First-principles data

DFT-PBEsol predicts that TiCoIrAl in P4₂22 has a unit-cell volume (Z = 4) of 211.2 Å³.
r2SCAN+U+rVV10 gives CaPbMnCl6 in P-31c a unit-cell volume of 485.6 Å³, a number of formula units Z of 2 and a volume per atom of 26.98 Å³.
DFT (LDA) predicts that KYO2 in R-3m has a unit-cell volume (hexagonal axes) of 181.5 Å³, a number of formula units Z of 3 and a volume per atom of 15.12 Å³.
GFN1-xTB (tight binding) gives Ga4P3Sb in Amm2 a unit-cell volume of 382.8 Å³ and a number of formula units Z of 2.
DFT-PBEsol predicts that TiRu₂MoN₄ in P3̄m1 has a unit-cell volume of 77.58 Å³ and a number of atoms in the cell of 8.
PET-OMat-S (machine-learned potential) predicts that Ta₂CuAl in P4/mmm has a unit-cell volume of 63.54 Å³ and a number of formula units Z of 1.
DFT-PBE gives Ga2Al3BP6 in P3m1 a unit-cell volume of 232.5 Å³ and a number of atoms in the cell of 12.
r2SCAN+rVV10 predicts that GaPBr₄Cl₄ in I4̄ has a unit-cell volume (Z = 2) of 626.6 Å³.
DFT (LDA) predicts that Na₂Ni₃O₄ in Immm has a unit-cell volume (Z = 2) of 175.7 Å³.
DFT (LDA) predicts that PbSnTe₃ in R3m has a unit-cell volume (hexagonal axes, 15 atoms) of 463.7 Å³.
r2SCAN+U+rVV10 predicts that CaMoO3 in Pnma has a unit-cell volume of 237.8 Å³ and a number of formula units Z of 4.
DFT-r2SCAN gives Au₁₂In₃Sb in Fmm2 a unit-cell volume of 1199 Å³, a number of formula units Z of 4 and a volume per atom of 18.73 Å³.
r2SCAN+U gives chromium oxyhydroxide in R3̄m a unit-cell volume (hexagonal axes) of 102.0 Å³ and a number of formula units Z of 3.
PET-OMAD-S (machine-learned potential) predicts that Hf₂TiC₂N in P3̄m1 has a unit-cell volume of 67.44 Å³ and a number of atoms in the cell of 6.
DFT-PBEsol predicts that Y₄BSeS₂ in Cmmm has a unit-cell volume (16 atoms) of 331.8 Å³.
PW91 predicts that body-centered cubic tungsten has a unit-cell volume (2 atoms) of 32.48 Å³.